First-principles data

formula & space group & functional & remark & result \\
\hline
Au2HfRb2S4 & C222 & HISS+SOC & - & unit cell volume (18 atoms) 483.5 Å³; volume per atom 26.86 Å³ \\
NdCrO3 & Pnma & r2SCAN+U+rVV10 & - & unit cell volume 228.8 Å³; number of formula units Z 4 \\
dinickel boride (Ni2B) & I4/mmm & MACE-MPA-0 (machine-learned potential) & - & unit-cell volume 56.64 Å³; number of formula units Z 2 \\
Ag2SbSeTe2 & Cmc2_1 & MACE-MPA-0 (machine-learned potential) & - & volume of the unit cell (Z = 4) 788.3 Å³ \\
O8SiSnZn4 & I-4 & hybrid DFT (HSE06) & - & unit cell volume 349.2 Å³; number of atoms in the cell 28 \\
Ta2Rh & I4/mcm & DFT (r2SCAN) & - & unit-cell volume (12 atoms) 204.3 Å³; volume per atom 17.03 Å³ \\
F6K2NaTi & Immm & r2SCAN+U & - & volume of the unit cell 292.4 Å³; number of formula units Z 2 \\
ordered Rb0.5Li0.5Br & Immm & WC & - & unit cell volume (16 atoms) 495.8 Å³ \\
BiLaO2Te & Fmm2 & hybrid DFT (HSE06) & - & unit cell volume 421.5 Å³; number of formula units Z 4 \\
Ba2Ir2Al7In & P2/m & DFT (r2SCAN) & - & unit cell volume (12 atoms) 267.9 Å³; volume per atom 22.33 Å³ \\
Au3CoNi2O6 & C2/m & SevenNet-l3i5 (machine-learned potential) & not the ground state & cell volume V 287.9 Å³; number of atoms in the cell 24; volume per atom 11.99 Å³ \\
AsBi2Cs3F18 & P-3 & DFT (r2SCAN) & - & unit-cell volume (24 atoms) 431.4 Å³ \\
Se4SiY5 & I4/m & DFT (r2SCAN) & - & volume of the unit cell (Z = 2) 485.4 Å³; volume per atom 24.27 Å³ \\
Cd2STe & P3m1 & PET-OMAD-S (machine-learned potential) & - & volume of the unit cell 117.0 Å³; number of formula units Z 1; volume per atom 29.26 Å³ \\
Al2In3N2P3 & R3m & DFT (r2SCAN) & - & volume of the conventional unit cell (hexagonal axes, 30 atoms) 578.0 Å³ \\
Zr3Co2NiAl3 & P-62m & DFT (r2SCAN) & - & cell volume (9 atoms) 141.7 Å³; volume per atom 15.74 Å³ \\
Bi2FeNiZr4 & Pm & rVV10 & - & cell volume V 172.5 Å³; number of atoms in the cell 8; volume per atom 21.57 Å³ \\
tellurium(IV) iodide (TeI4) & I4/mmm & r2SCAN+rVV10 & - & conventional cell volume 406.4 Å³; number of formula units Z 2; volume per atom 40.64 Å³ \\
scandium orthoborate (ScBO3) & R32 & DFT (r2SCAN) & - & cell volume (hexagonal axes, Z = 12) 604.8 Å³ \\
Al2BN6Sc3 & P3m1 & rSCAN & - & conventional cell volume (Z = 1) 140.7 Å³ \\
LaPt & Fm-3m & r2SCAN+rVV10 & - & unit cell volume (8 atoms) 212.7 Å³; volume per atom 26.59 Å³ \\
Co3GaNi2 & Cmmm & DFT-PBEsol & - & unit cell volume (Z = 2) 131.2 Å³ \\
Co3PdSi8 & Cmmm & DFT (LDA) & - & volume of the unit cell (Z = 2) 309.6 Å³ \\
Mo2N4NbTi & Pmmm & AM05 & - & unit cell volume 79.52 Å³; number of atoms in the cell 8 \\
Ca6As3Br2Cl & P31m & DFT (r2SCAN) & - & volume of the conventional unit cell (12 atoms) 374.6 Å³; volume per atom 31.22 Å³ \\
GaB4N5 & R3m & PET-MAD-S 1.6 (machine-learned potential) & - & unit cell volume (hexagonal axes, 30 atoms) 206.9 Å³ \\
LiOsP & P4/nmm & r2SCAN+rVV10 & - & volume of the unit cell 91.62 Å³; number of atoms in the cell 6 \\
Ba2O6SrZn3 & C2 & vdW-DF-cx & - & conventional cell volume (24 atoms) 389.4 Å³ \\
BIn2LaNi2 & P4/mmm & PET-OMat-S (machine-learned potential) & - & unit cell volume 106.5 Å³; number of atoms in the cell 6; volume per atom 17.75 Å³ \\
La4ZnAl2 & R-3m & DFT (r2SCAN) & - & conventional cell volume (hexagonal axes) 639.9 Å³; number of formula units Z 3; volume per atom 30.47 Å³ \\
C4H4N2O3 & P-1 & r2SCAN+D3(BJ) & - & volume of the unit cell 227.6 Å³; number of formula units Z 2 \\
AlCu2Mg8Zn & P422 & SevenNet-l3i5 (machine-learned potential) & - & conventional cell volume 232.6 Å³; number of formula units Z 1; volume per atom 19.38 Å³ \\